First-principles data

formula  symmetry  method  remark  result
Sr2HfS4  Pbam  r2SCAN  -  softest optical mode frequency at q = 0 (negative if unstable) 20.29 cm⁻¹; directionally averaged lattice thermal conductivity κ_L at 300 K 2.360 W/(m·K); average lattice thermal conductivity of the isotopically pure crystal at 300 K 2.367 W/(m·K)
Co2RhPt  P4/mmm  r2SCAN  -  ρ_calc 13.2 g/cm³
hexagonal SrNiAs  P63/mmc, #194  r2SCAN  -  perceptual lightness L* 72; a* -10; b* (CIELAB color) 19; C* value in CIELAB color space 22
melt-quenched amorphous Ag19Se81  -  r2SCAN+rVV10  a learned potential made the glass  harmonic phonon specific heat at 100 K 0.226 kJ/(kg K); harmonic phonon specific heat at 150 K 0.258 kJ/(kg K); harmonic phonon specific heat at 200 K 0.273 kJ/(kg K); harmonic phonon specific heat at 250 K 0.280 kJ/(kg K); harmonic phonon specific heat at 300 K 0.285 kJ/(kg K); harmonic phonon specific heat at 400 K 0.289 kJ/(kg K)
orthorhombic Ca3Si4  Immm, #71  r2SCAN  -  plasma energy 3.50 eV; rms electron group velocity at E_F 4.75 ×10⁵ m/s; ρλ 20.0 ×10⁻¹⁶ Ω m²; smallest principal plasma frequency 2.70 eV; max. plasma freq. 4.63 eV; resistivity–mean free path product along the best axis 12.5 ×10⁻¹⁶ Ω m²
tetragonal Pt2RhSb  P4/mmm, #123  r2SCAN  -  perceptual lightness L* 83; a* -1; b* (CIELAB color) 2; C* value in CIELAB color space 2
Na3La2NpS6  C2/m  r2SCAN+rVV10  -  La-site V_zz 5.15 ×10²¹ V/m²; quadrupole asymmetry parameter for lanthanum 0.04; La quadrupolar coupling constant C_Q (absolute value) 25.7 MHz; highest NQR transition frequency for La 5.50 MHz
TlUSeS2  Pmmn  r2SCAN+rVV10 shifted to the HSE06 gap  -  index of refraction for a-polarized light (589 nm) 3.79; n_b(589 nm) 3.30; refractive index n in the crystallographic c direction at λ = 589 nm 3.69
SrCaMg2Ag4  R-3m  r2SCAN  -  interband ε_2 at 3 eV 2.9; interband ε_2 at 5 eV 3.3
monoclinic Rb3Ag2AuCl6  C2/m, #12  HSE06  -  mean atomic volume 43.9 Å³/atom
orthorhombic BaIn4Se7(111) slab  Pmn21, #31  r2SCAN+rVV10  perhaps lowered by a distortion  γ_surf 0.55 J/m^2
tetragonal ZrPdGe2  P4/nmm, #129  PBEsol  -  enthalpy of formation -0.69 eV/atom